When MnSb (hexagonal, P63/mmc) is measured, the density is 6.9 g/cm³ (298 K). r²SCAN predicts that zinc-blende manganese antimonide has a density of 4.92 g/cm³, an energy above competing phases of 323 meV/atom, a cohesive energy of 2.80 eV/atom and a states at Fermi level of 0.36 per eV per atom.

r²SCAN predicts that RaSrHfO4 (C2/m) has a density of 8.00 g/cm³, an energy above competing phases of 56 meV/atom and a cohesive energy of 6.34 eV/atom.

r²SCAN gives Mo6Mn (R-3) a density of 9.76 g/cm³, a cohesive energy of 5.23 eV/atom and a states at Fermi level of 0.639 per eV per atom.

r²SCAN predicts that CsCoO3 (P6_3/mmc) has a density of 4.87 g/cm³, an energy above competing phases of 90 meV/atom, a cohesive energy of 3.98 eV/atom and a states at Fermi level of 0.46 per eV per atom.

r²SCAN gives KNbF5 (C2/c) a density of 2.79 g/cm³, an energy above competing phases of 67 meV/atom and a cohesive energy of 4.92 eV/atom.

r2SCAN+rVV10 predicts that Fe3Te (P4/nmm) has a density of 6.83 g/cm³, an energy above competing phases of 90 meV/atom, a cohesive energy of 4.28 eV/atom and a states at Fermi level of 0.82 per eV per atom.

r²SCAN gives NaCrH4 (C2/c) a density of 2.28 g/cm³ and a cohesive energy of 2.42 eV/atom.

r2SCAN+rVV10 gives PaO2Cl (Cmcm) (spin polarisation off) a density of 6.35 g/cm³ and a cohesive energy of 6.88 eV/atom.